Calculations on amorphous Si42N39H19 at 2.081 g/cm³ with r²SCAN+rVV10 (remark: a learned potential made the glass) yield a tensile modulus of 101.419 GPa, an average bond length of 1.824 Å, a ΔE_form of -0.657 eV/atom and a p of -2.731 GPa. With r²SCAN+rVV10, we obtain for non-crystalline H₂₇Si₇₃ (2.288 g/cc) (remark: a learned potential made the glass) a tensile modulus of 99.734 GPa, an average bond length of 2.324 Å, a ΔE_form of 0.253 eV/atom and a p of 4.973 GPa. With r²SCAN+rVV10, we obtain for non-crystalline Si₆₇C₂₂N₁₁ (2.581 g/cc) (remark: a learned potential made the glass) a tensile modulus of 183.434 GPa, an average bond length of 2.069 Å, a ΔE_form of 0.002 eV/atom and a p of -4.499 GPa. With r²SCAN+rVV10, we obtain for non-crystalline Si₆₄N₃₆ (2.630 g/cc) (remark: a learned potential made the glass) a tensile modulus of 170.484 GPa, an average atomic coordination of 3.627, an average bond length of 2.001 Å, a ΔE_form of -0.519 eV/atom and a p of -1.645 GPa. With r²SCAN+rVV10, we obtain for non-crystalline B₆₇N₁₇Si₁₆ (2.272 g/cc) (remark: a learned potential made the glass) a tensile modulus of 199 GPa, an average atomic coordination of 4.60, an average bond length of 1.797 Å, a ΔE_form of -0.0379 eV/atom and a p of -2.4 GPa. Calculations on amorphous B79H14C7 at 1.928 g/cm³ with r²SCAN+rVV10 (remark: a learned potential made the glass) yield a tensile modulus of 222.138 GPa, an average atomic coordination of 5.711, an average bond length of 1.771 Å, a ΔE_form of 0.185 eV/atom and a p of -2.356 GPa. Calculations on amorphous B65N35 at 2.482 g/cm³ with r²SCAN+rVV10 (remark: a learned potential made the glass) yield a tensile modulus of 303 GPa, an average atomic coordination of 3.89, an average bond length of 1.604 Å, a ΔE_form of -0.530 eV/atom and a p of -1.4 GPa. Calculations on non-crystalline Si₆₃C₂₈N₉ (2.342 g/cc) with r²SCAN+rVV10 (remark: a learned potential made the glass) yield a tensile modulus of 152.968 GPa, an average bond length of 2.035 Å, a ΔE_form of 0.115 eV/atom and a p of -7.011 GPa. Calculations on non-crystalline C₃₀H₂₆Si₄₄ (2.052 g/cc) with r²SCAN+rVV10 (remark: a learned potential made the glass) yield a tensile modulus of 101.781 GPa, an average bond length of 1.954 Å, a ΔE_form of 0.118 eV/atom and a p of -2.583 GPa. With r²SCAN+rVV10, we obtain for amorphous C42Si25N17H16 at 2.032 g/cm³ (remark: a learned potential made the glass) a tensile modulus of 123.924 GPa, an average atomic coordination of 3.341, an average bond length of 1.713 Å, a ΔE_form of -0.029 eV/atom and a p of -2.980 GPa. With r²SCAN+rVV10, we obtain for non-crystalline C₆₈H₂₆Si₆ (2.224 g/cc) (remark: a learned potential made the glass) a tensile modulus of 206 GPa, an average atomic coordination of 3.38, an average bond length of 1.542 Å, a ΔE_form of 0.310 eV/atom and a p of 5.7 GPa. With r²SCAN+rVV10, we obtain for non-crystalline Si₇₆C₂₄ (2.428 g/cc) (remark: a learned potential made the glass) a tensile modulus of 147.782 GPa, an average bond length of 2.168 Å, a ΔE_form of 0.258 eV/atom and a p of -5.152 GPa. With r²SCAN+rVV10, we obtain for amorphous Si67C33 at 2.203 g/cm³ (remark: a learned potential made the glass) a tensile modulus of 124.128 GPa, an average bond length of 2.083 Å, a ΔE_form of 0.352 eV/atom and a p of -5.342 GPa.